Simulation summary

At the r2SCAN+D4 level, CNBr (space group Pmmn, no. 59) shows an atomic volume of 22.1 Å3/atom.

At the DFT (r2SCAN) level, LiZnBO3 (space group C2/c) shows an atomic volume of 9.7 Å3/atom.

According to DFT-PBEsol, TbNi2B6 (space group Cmmm, no. 65) has an atomic volume of 8.9 Å3/atom.

According to DFT (LDA), Ta3InC (space group Pm-3m, no. 221) has an atomic volume of 15.6 Å3/atom.